Calculated properties

CuAu-I ordered InGaAs₂ (space group P-4m2, tetragonal)
functional: r2SCAN+rVV10
LTC in the direction of easiest heat flow at 300 K from the phonon Boltzmann equation at the r2SCAN level: 21.80 W/mK